Simulation summary

CaPS₃ [R3̄, rhombohedral] by r²SCAN+D3(BJ) -> cell volume V (hexagonal axes) 701.9 Å³, number of formula units Z 6
rutile TiO₂ [P4₂/mnm, tetragonal] by BLYP -> cell volume V 65.82 Å³, number of formula units Z 2